DFT results

Compound & Space group & Theory & σ$_{abs}$/V for a small spherical nanoparticle in water at λ = 400–700 nm [μm²/μm³] & σ$_{abs}$/V for a small spherical nanoparticle in water at λ = 700–1350 nm [μm²/μm³] \\
\hline
Zr$_2$Ni$_4$Al$_3$ & Cmce & r²SCAN & 17 & 4.9 \\
ScPt2Al & Fm-3m & r²SCAN & 32 & 2.4 \\
Mg$_3$In$_{13}$ & P4/mmm & r²SCAN & 3.4 & 0.78 \\
Sc$_6$Te$_3$SeS$_2$ & C2/m & r²SCAN & 21 & 9.4 \\
Nb2Si & P-62m & r²SCAN & 11 & 4.0 \\
La3Cu4Si4 & Immm & r²SCAN & 12 & 4.4 \\
La$_2$ScAg$_3$Sn$_4$ & P$\bar{4}$m2 & r²SCAN & 15 & 5.4 \\
LaRh$_6$As$_4$ & P$\bar{6}$m2 & r²SCAN & 12 & 4.5 \\